Simulation summary

Q: What does r2SCAN shifted to the HSE06 gap give for AcPuO4(OH)2 (P-1)?
A: The long-wavelength refractive index is 2.06, the high-frequency dielectric constant ε∞ is 4.24, the index of refraction at 589 nm is 2.13, the optical anisotropy Δn in the long-wavelength limit is 0.390, the optical anisotropy Δn (589 nm) is 0.436 and the reciprocal dispersive power is 19.

Q: What does r2SCAN+rVV10 shifted to the HSE06 gap give for NaPbInCl6 (P-31c)?
A: The long-wavelength refractive index is 1.88, the high-frequency dielectric constant ε∞ is 3.53, the index of refraction at 589 nm is 1.93, the optical anisotropy Δn in the long-wavelength limit is 0.014, the optical anisotropy Δn (589 nm) is 0.015 and the reciprocal dispersive power is 23.

Q: What does r2SCAN+rVV10 shifted to the HSE06 gap give for BiIn3Te6 (P21/m)?
A: The long-wavelength refractive index is 4.39, the high-frequency dielectric constant ε∞ is 19.3, the index of refraction at 589 nm is 4.26, the optical anisotropy Δn in the long-wavelength limit is 0.860, the optical anisotropy Δn (589 nm) is 0.622 and the direct-transition absorption onset at α = 1 × 10⁴ cm⁻¹ is 0.67 eV.

Q: What does r2SCAN+rVV10 shifted to the HSE06 gap give for RbNa2NpCl6 (R3)?
A: The long-wavelength refractive index is 1.62, the high-frequency dielectric constant ε∞ is 2.63, the index of refraction at 589 nm is 1.64, the optical anisotropy Δn in the long-wavelength limit is 0.011, the optical anisotropy Δn (589 nm) is 0.015 and the reciprocal dispersive power is 45.